Ag$_2$InGaTe$_4$ in #82, holes; HSE06 + SOC; maximum power factor divided by relaxation time at 300 K: 5.3 ×10¹⁰ W/(m K² s); maximum power factor divided by relaxation time at 600 K: 16 ×10¹⁰ W/(m K² s); maximum power factor divided by relaxation time at 900 K: 30 ×10¹⁰ W/(m K² s)
Rh$_2$UO$_6$ in #136, mobile electrons; HSE06 + SOC (remark: The electrons are so heavy that they may hop rather than move in bands, which the calculation assumes); maximum power factor divided by relaxation time at 300 K: 11 ×10¹⁰ W/(m K² s); maximum power factor divided by relaxation time at 600 K: 9.2 ×10¹⁰ W/(m K² s); maximum power factor divided by relaxation time at 900 K: 8.8 ×10¹⁰ W/(m K² s)
RbLi(BH4)2 in Cmc21, electrons as charge carriers; r2SCAN + SOC; maximum power factor divided by relaxation time at 300 K: 3.8 ×10¹⁰ W/(m K² s); maximum power factor divided by relaxation time at 600 K: 10 ×10¹⁰ W/(m K² s); maximum power factor divided by relaxation time at 900 K: 19 ×10¹⁰ W/(m K² s)
B32 LiGa, holes; HSE06 + SOC; maximum power factor divided by relaxation time at 300 K: 6.0 ×10¹⁰ W/(m K² s); maximum power factor divided by relaxation time at 600 K: 16 ×10¹⁰ W/(m K² s); maximum power factor divided by relaxation time at 900 K: 27 ×10¹⁰ W/(m K² s)
HgAl$_2$Te$_4$ in #82, mobile electrons; r2SCAN + SOC; maximum power factor divided by relaxation time at 300 K: 7.8 ×10¹⁰ W/(m K² s); maximum power factor divided by relaxation time at 600 K: 22 ×10¹⁰ W/(m K² s); maximum power factor divided by relaxation time at 900 K: 37 ×10¹⁰ W/(m K² s)
Ba$_6$TeSe$_3$S$_2$ in #12, holes; HSE06 + SOC; maximum power factor divided by relaxation time at 300 K: 4.8 ×10¹⁰ W/(m K² s); maximum power factor divided by relaxation time at 600 K: 10 ×10¹⁰ W/(m K² s); maximum power factor divided by relaxation time at 900 K: 17 ×10¹⁰ W/(m K² s)
Zn2Ge2AsP3 in C2, holes; r2SCAN + SOC; (PF/τ)_max (300 K, abs(S) ≥ 100 μV/K): 12 ×10¹⁰ W/(m K² s)
β-B2O3 in Cmc21, electrons; r2SCAN + SOC; maximum power factor divided by relaxation time at 300 K: 12 ×10¹⁰ W/(m K² s); maximum power factor divided by relaxation time at 600 K: 37 ×10¹⁰ W/(m K² s); maximum power factor divided by relaxation time at 900 K: 67 ×10¹⁰ W/(m K² s)
CdBeTe$_2$ in #122, holes; r2SCAN + SOC; maximum power factor divided by relaxation time at 300 K: 5.9 ×10¹⁰ W/(m K² s); maximum power factor divided by relaxation time at 600 K: 17 ×10¹⁰ W/(m K² s); maximum power factor divided by relaxation time at 900 K: 32 ×10¹⁰ W/(m K² s)
K3HoV2O8 in P-3m1, holes; r2SCAN + SOC; maximum power factor divided by relaxation time at 300 K: 24 ×10¹⁰ W/(m K² s); maximum power factor divided by relaxation time at 600 K: 30 ×10¹⁰ W/(m K² s); maximum power factor divided by relaxation time at 900 K: 30 ×10¹⁰ W/(m K² s)
SrGeOSe$_2$ in #19, mobile electrons; r2SCAN + SOC; (PF/τ)_max (300 K, abs(S) ≥ 100 μV/K): 2.3 ×10¹⁰ W/(m K² s); (PF/τ)_max (600 K, abs(S) ≥ 100 μV/K): 5.9 ×10¹⁰ W/(m K² s)
anhydrous cadmium sulfate in #63, holes; r2SCAN + SOC; (PF/τ)_max (300 K, abs(S) ≥ 100 μV/K): 11 ×10¹⁰ W/(m K² s)
Cu$_2$CdGeTe$_2$S$_2$ in #5, mobile electrons; r2SCAN + SOC (remark: The undoped crystal's own electrons and holes change the coefficient by 10 μV/K or more up to 10¹⁸ per cm³ at 600 K and up to 10¹⁹ at 900 K, and the second set's often at heavier doping and lower temperature too. Those values hang on the gap, and on giving electrons and holes the same relaxation time. r2SCAN usually makes a gap too narrow. HSE06 gives these bands a gap of 0.97 eV); maximum power factor divided by relaxation time at 300 K: 4.0 ×10¹⁰ W/(m K² s); maximum power factor divided by relaxation time at 600 K: 13 ×10¹⁰ W/(m K² s); maximum power factor divided by relaxation time at 900 K: 22 ×10¹⁰ W/(m K² s)
N2H9InP2O8 in Fdd2, holes; HSE06 + SOC (remark: The holes are so heavy that they may hop rather than move in bands, which the calculation assumes); maximum power factor divided by relaxation time at 300 K: 7.5 ×10¹⁰ W/(m K² s); maximum power factor divided by relaxation time at 600 K: 7.9 ×10¹⁰ W/(m K² s)
SrMg$_2$Ga$_2$N$_4$ in #8, holes; r2SCAN + SOC; maximum power factor divided by relaxation time at 300 K: 25 ×10¹⁰ W/(m K² s); maximum power factor divided by relaxation time at 600 K: 51 ×10¹⁰ W/(m K² s); maximum power factor divided by relaxation time at 900 K: 66 ×10¹⁰ W/(m K² s)
Cu$_2$BeGeS$_4$ in #121, holes; HSE06 + SOC; maximum power factor divided by relaxation time at 300 K: 9.5 ×10¹⁰ W/(m K² s); maximum power factor divided by relaxation time at 600 K: 29 ×10¹⁰ W/(m K² s); maximum power factor divided by relaxation time at 900 K: 57 ×10¹⁰ W/(m K² s)